{"formula": "FeVF4", "sg": "Cmmm, No. 65", "case": "temperature: 300", "xc": "r2SCAN+U", "remark": "without scattering by spins", "largest principal value of the r2SCAN+U BTE lattice thermal conductivity tensor at 300 K [W/m-K]": 14.20, "orientation-averaged κph at 300 K with all elements monoisotopic (Boltzmann transport, r2SCAN with a Hubbard U correction) [W/m-K]": 9.97, "κph,a (300 K, r2SCAN+U BTE) [W/m-K]": 8.00, "lattice contribution to the thermal conductivity along b at 300 K (Peierls–Boltzmann equation, r2SCAN with a Hubbard U correction) [W/m-K]": 7.68, "c-axis lattice thermal conductivity at 300 K from the Boltzmann transport equation with r2SCAN+U [W/m-K]": 14.20}
{"formula": "YNi4In3O14", "sg": "R-3m, No. 166", "case": "temperature: 300", "xc": "r2SCAN+U", "largest principal value of the r2SCAN+U BTE lattice thermal conductivity tensor at 300 K [W/m-K]": 5.12, "orientation-averaged κph at 300 K with all elements monoisotopic (Boltzmann transport, r2SCAN with a Hubbard U correction) [W/m-K]": 4.84, "r2SCAN+U BTE 4ph share of heat-carrying phonon scattering at T = 300 K [%]": 13.3, "thermal-conductivity-weighted median phonon mean free path Λ50 at 300 K (Boltzmann transport, r2SCAN with Hubbard U) [nm]": 20.9, "κph,a (300 K, r2SCAN+U BTE) [W/m-K]": 4.66, "lattice contribution to the thermal conductivity along b at 300 K (Peierls–Boltzmann equation, r2SCAN with a Hubbard U correction) [W/m-K]": 4.66}